Formula & Space group & Theory & Vibrational entropy (50 K) [J/(mol K)] & Vibrational entropy (100 K) [J/(mol K)] & Vibrational entropy (200 K) [J/(mol K)] & Vibrational entropy (298 K) [J/(mol K)] & Vibrational entropy (600 K) [J/(mol K)] & Vibrational entropy (1000 K) [J/(mol K)] & lab value \\
\hline
B$_4$C & Cm, monoclinic & DFT (r2SCAN) & 0.0 & 1.5 & 10.5 & 25.5 & 77.5 & 131.0 & B4C (R-3m): standard entropy 27.11 J/(mol K) (298.15 K) \\
CaGa$_2$Sb$_2$O$_7$ & R32, rhombohedral & DFT (r2SCAN) & 34 & 92 & 199 & 284 & 464 & 611 & - \\
NiCu$_2$Zn intermetallic & P4/mmm, tetragonal & DFT (r2SCAN) & 7.6 & 35.2 & 87.2 & 123.2 & 190.4 & 240.8 & - \\
Ag3Sn2Si3P6 & I-43m & DFT (r2SCAN) & 50 & 141 & 295 & 410 & 637 & 812 & - \\
rhombohedral BiAlO$_3$ & R3c, rhombohedral & DFT (r2SCAN) & 10.0 & 28.0 & 66.0 & 100.0 & 174.5 & 235.5 & - \\
barium iridium oxide (Ba$_2$IrO$_6$) & P6$_3$mc, hexagonal & DFT (r2SCAN) & 31.5 & 85.5 & 172.8 & 239.4 & 378.9 & 488.7 & - \\
C$_7$H$_6$BFO$_3$ & P$\bar{1}$, triclinic & r2SCAN+rVV10 & 29 & 70 & 140 & 202 & 365 & 533 & - \\
Ca2CrSbO6 & P21/m & r2SCAN+U & 6 & 35 & 111 & 179 & 330 & 451 & - \\
ordered Mg$_{0.5}$Hg$_{0.5}$Se & P3m1, trigonal & r2SCAN+rVV10 & 19.2 & 38.0 & 65.8 & 84.0 & 118.0 & 143.2 & - \\
barium strontium telluride (BaSr$_5$Te$_6$) & C2/m, monoclinic & r2SCAN+rVV10 & 98 & 248 & 438 & 554 & 761 & 913 & - \\
monoclinic MgB$_{12}$C$_2$ & - & DFT (r2SCAN) & 0 & 8 & 38 & 87 & 248 & 411 & - \\
Rb2S & Pnma & r2SCAN+rVV10 & 30.0 & 66.9 & 113.4 & 142.2 & 193.8 & 231.9 & Rb2S (cubic, Fm-3m): standard entropy 134 J/(mol K) (298 K) \\
Pb$_2$UO$_2$(PO$_4$)$_2$ & P$\bar{1}$, triclinic & DFT (r2SCAN) & 50 & 125 & 249 & 346 & 556 & 734 & - \\
Ni(VO)2(PO4)2·4H2O & I4/m & r2SCAN+U & 22 & 81 & 227 & 359 & 670 & 948 & - \\
Ba$_2$ZnBi$_2$ intermetallic & Ibam, orthorhombic & r2SCAN+rVV10 & 55.0 & 121.5 & 202.0 & 251.0 & 337.5 & 401.0 & - \\
Lu$_2$O$_2$S & P$\bar{3}$m1, trigonal & DFT (r2SCAN) & 9.5 & 34.5 & 83.0 & 122.0 & 201.0 & 263.0 & - \\